Simulation summary

r2SCAN shifted to the HSE06 gap run on rhombohedral Na4U3RuN8 [R-3m, No. 166] finished: zero-frequency electronic refractive index = 2.98, clamped-ion dielectric permittivity ε(∞) = 8.87, n at 589 nm = 3.46, birefringence Δn at long wavelengths = 0.958, birefringence at a wavelength of 589 nm = 1.401, direct absorption onset at α = 1 μm⁻¹ = 1.47 eV
r2SCAN shifted to the HSE06 gap run on RbAgRuF6 [P312] finished: zero-frequency electronic refractive index = 1.55, clamped-ion dielectric permittivity ε(∞) = 2.40, n at 589 nm = 1.60, birefringence Δn at long wavelengths = 0.072, birefringence at a wavelength of 589 nm = 0.122, direct absorption onset at α = 1 μm⁻¹ = 2.40 eV
r2SCAN+rVV10 shifted to the HSE06 gap run on GeSeCl2 [Pnna] finished: zero-frequency electronic refractive index = 1.99, clamped-ion dielectric permittivity ε(∞) = 3.96, n at 589 nm = 2.06, birefringence Δn at long wavelengths = 0.109, birefringence at a wavelength of 589 nm = 0.134, Abbe number = 18
r2SCAN shifted to the HSE06 gap run on triclinic Bi3B7O12 [P-1, No. 2] finished: zero-frequency electronic refractive index = 2.48, clamped-ion dielectric permittivity ε(∞) = 6.13, n at 589 nm = 3.49, birefringence Δn at long wavelengths = 0.924, birefringence at a wavelength of 589 nm = 2.893, direct absorption onset at α = 1 μm⁻¹ = 1.38 eV
r2SCAN+U shifted to the HSE06 gap run on Rb3ZnMn2F9 [P-3m1] finished: zero-frequency electronic refractive index = 1.51, clamped-ion dielectric permittivity ε(∞) = 2.29, n at 589 nm = 1.52, birefringence Δn at long wavelengths = 0.000, birefringence at a wavelength of 589 nm = 0.000, Abbe number = 79
r2SCAN+U+rVV10 shifted to the HSE06 gap run on cubic K2NaVBr6 [Fm-3m, No. 225] finished: zero-frequency electronic refractive index = 1.82, clamped-ion dielectric permittivity ε(∞) = 3.31, n at 589 nm = 1.89, direct absorption onset at α = 1 μm⁻¹ = 2.65 eV, calculated blueshift of the absorption onset from the bandgap = 0.03 eV, direct absorption onset at α = 10 μm⁻¹ = 3.22 eV
r2SCAN shifted to the HSE06 gap run on BaCaHfZrO6 [F-43m] finished: zero-frequency electronic refractive index = 2.00, clamped-ion dielectric permittivity ε(∞) = 3.99, n at 589 nm = 2.04, Abbe number = 37, direct absorption onset at α = 1 μm⁻¹ = 5.26 eV, calculated blueshift of the absorption onset from the bandgap = 0.27 eV
r2SCAN+rVV10 shifted to the HSE06 gap run on monoclinic Ca2AcPaP4 [P2/m, No. 10] finished: zero-frequency electronic refractive index = 3.41, clamped-ion dielectric permittivity ε(∞) = 11.6, n at 589 nm = 3.48, birefringence Δn at long wavelengths = 0.238, birefringence at a wavelength of 589 nm = 0.932, direct absorption onset at α = 1 μm⁻¹ = 1.02 eV
r2SCAN+rVV10 shifted to the HSE06 gap run on orthorhombic PbH4Se [Cmcm, No. 63] finished: zero-frequency electronic refractive index = 2.47, clamped-ion dielectric permittivity ε(∞) = 6.09, n at 589 nm = 2.82, birefringence Δn at long wavelengths = 0.666, birefringence at a wavelength of 589 nm = 1.158, Abbe number = 3.9
r2SCAN shifted to the HSE06 gap run on monoclinic AgTa2O6 [C2/m, No. 12] finished: zero-frequency electronic refractive index = 2.44, clamped-ion dielectric permittivity ε(∞) = 5.98, birefringence Δn at long wavelengths = 0.737, birefringence at a wavelength of 589 nm = 5.939, direct absorption onset at α = 1 μm⁻¹ = 2.05 eV
r2SCAN shifted to the HSE06 gap run on monoclinic BiCmO3 [C2/m, No. 12] finished: zero-frequency electronic refractive index = 2.29, clamped-ion dielectric permittivity ε(∞) = 5.26, n at 589 nm = 2.38, birefringence Δn at long wavelengths = 0.057, birefringence at a wavelength of 589 nm = 0.068, Abbe number = 20
r2SCAN+U shifted to the HSE06 gap run on tetragonal Rb4Ni3F10 [I4/mmm, No. 139] finished: zero-frequency electronic refractive index = 1.53, clamped-ion dielectric permittivity ε(∞) = 2.34, n at 589 nm = 1.54, birefringence Δn at long wavelengths = 0.001, birefringence at a wavelength of 589 nm = 0.001, Abbe number = 73